Calculations on Co₃Au₃Ag₂ (Pm) (with the lattice vectors of Co₃Au₃In₂) with r²SCAN yield a density of states within about 0.4 eV of the Fermi level of 0.520 states/eV per atom and a largest spin moment on one atom of 2.095 μB.

Calculations on Hf4S5SeTe2 (Pm) with LDA yield a density of states within about 0.4 eV of the Fermi level of 0.168 states/eV per atom.

Calculations on ordered InAs₀.₃₇₅Sb₀.₆₂₅ (C222) with HSE yield a density of states within about 0.4 eV of the Fermi level of 0.355 states/eV per atom.

Calculations on TiAsTe (C2/m) with GGA-PBEsol (remark: doubtful: it relaxed to a cell whose proportions differ from the given one's by over 8%) yield a density of states within about 0.4 eV of the Fermi level of 0.234 states/eV per atom.